Simulation summary

We ran DFT (r2SCAN) on Pd2AgSe (Cmcm) and found that its colour CIELAB (L*) is 77, its colour CIELAB (a*) is 0.00, its colour CIELAB (b*) is 0.00 and its colour CIELAB (C*) is 0.00. When cubic Ba2ScRhO6 (Fm-3m) is calculated with DFT (r2SCAN), the colour CIELAB (L*) is 41, the colour CIELAB (a*) is 24, the colour CIELAB (b*) is 0.00 and the colour CIELAB (C*) is 24. When Au3In2Sn2 (C2/m) is calculated with DFT (r2SCAN), the colour CIELAB (L*) is 90, the colour CIELAB (a*) is 1, the colour CIELAB (b*) is 2 and the colour CIELAB (C*) is 2. We ran DFT (r2SCAN) on tetragonal YSc2ZrO (P4/mmm) and found that its colour CIELAB (L*) is 75, its colour CIELAB (a*) is 4, its colour CIELAB (b*) is 0.00 and its colour CIELAB (C*) is 4. When monoclinic Ti4MoBi (C2/m) is calculated with DFT (r2SCAN), the colour CIELAB (L*) is 79, the colour CIELAB (a*) is 0.00, the colour CIELAB (b*) is 1 and the colour CIELAB (C*) is 1. We ran DFT (r2SCAN) on orthorhombic Ti2Pt8Ge (Immm) and found that its colour CIELAB (L*) is 82, its colour CIELAB (a*) is -2, its colour CIELAB (b*) is -1 and its colour CIELAB (C*) is 2. We ran DFT (r2SCAN) on tetragonal ScPd8 (I4/mmm) and found that its colour CIELAB (L*) is 80, its colour CIELAB (a*) is 1, its colour CIELAB (b*) is 5 and its colour CIELAB (C*) is 5. We ran DFT (r2SCAN) on orthorhombic Rh4InAs3 (Imm2) and found that its colour CIELAB (L*) is 77, its colour CIELAB (a*) is 0.00, its colour CIELAB (b*) is 7 and its colour CIELAB (C*) is 7. When orthorhombic Ta4WMo3 (Pmmm) is calculated with DFT (r2SCAN), the colour CIELAB (L*) is 76, the colour CIELAB (a*) is 3, the colour CIELAB (b*) is 1 and the colour CIELAB (C*) is 3. When rhombohedral Ca4Pt2Ag (R-3m) is calculated with DFT (r2SCAN), the colour CIELAB (L*) is 83, the colour CIELAB (a*) is -8, the colour CIELAB (b*) is 16 and the colour CIELAB (C*) is 18. When K2Ag2Te3 (Cmcm) is calculated with r2SCAN+rVV10, the colour CIELAB (L*) is 57, the colour CIELAB (a*) is -1, the colour CIELAB (b*) is -1 and the colour CIELAB (C*) is 1. When tetragonal Ca2MgZn3Ge4 (P-4m2) is calculated with DFT (r2SCAN), the colour CIELAB (L*) is 74, the colour CIELAB (a*) is 2, the colour CIELAB (b*) is -8 and the colour CIELAB (C*) is 8. When tetragonal ScPt2Au (I-4m2) is calculated with DFT (r2SCAN), the colour CIELAB (L*) is 77, the colour CIELAB (a*) is -1, the colour CIELAB (b*) is -2 and the colour CIELAB (C*) is 3. When orthorhombic Sr3Pt2Al9 (Immm) is calculated with DFT (r2SCAN), the colour CIELAB (L*) is 78, the colour CIELAB (a*) is 2, the colour CIELAB (b*) is 0.00 and the colour CIELAB (C*) is 2. We ran DFT (r2SCAN) on orthorhombic Nb4RuPt3 (Pmmm) and found that its colour CIELAB (L*) is 82, its colour CIELAB (a*) is -2, its colour CIELAB (b*) is 0.00 and its colour CIELAB (C*) is 2. When Sn4SeS5 (C2/m) is calculated with r2SCAN+rVV10, the colour CIELAB (L*) is 65, the colour CIELAB (a*) is -4, the colour CIELAB (b*) is -2 and the colour CIELAB (C*) is 4. We ran DFT (r2SCAN) on hexagonal Ti4Al3 (P6/mmm) and found that its colour CIELAB (L*) is 80, its colour CIELAB (a*) is -2, its colour CIELAB (b*) is 5 and its colour CIELAB (C*) is 6. When RhAl5 (Pmma) is calculated with DFT (r2SCAN), the colour CIELAB (L*) is 87, the colour CIELAB (a*) is -2, the colour CIELAB (b*) is -1 and the colour CIELAB (C*) is 2. When orthorhombic La2Cu2Ge3 (Cmcm) is calculated with DFT (r2SCAN), the colour CIELAB (L*) is 77, the colour CIELAB (a*) is 1, the colour CIELAB (b*) is 1 and the colour CIELAB (C*) is 2. When orthorhombic Ti2NiB2 (Cmmm) is calculated with DFT (r2SCAN), the colour CIELAB (L*) is 76, the colour CIELAB (a*) is -1, the colour CIELAB (b*) is -1 and the colour CIELAB (C*) is 1. When cubic Ba3Zn4Al4 (I-43m) is calculated with DFT (r2SCAN), the colour CIELAB (L*) is 79, the colour CIELAB (a*) is -2, the colour CIELAB (b*) is -1 and the colour CIELAB (C*) is 2. We ran DFT (r2SCAN) on Y3Al2Sn4 (C2/m) and found that its colour CIELAB (L*) is 79, its colour CIELAB (a*) is -1, its colour CIELAB (b*) is -1 and its colour CIELAB (C*) is 1. When Mg4CuGa (C2/c) is calculated with DFT (r2SCAN), the colour CIELAB (L*) is 91, the colour CIELAB (a*) is 0.00, the colour CIELAB (b*) is -1 and the colour CIELAB (C*) is 1. When cubic La2Bi2O7 (Fd-3m) is calculated with DFT (r2SCAN), the colour CIELAB (L*) is 51, the colour CIELAB (a*) is -12, the colour CIELAB (b*) is 3 and the colour CIELAB (C*) is 12.